DFT results

Q: What does GGA-PBEsol give for trirubidium arsenide (Fm-3m)?
A: The conventional cell volume (Z = 4) is 591.5 Å³.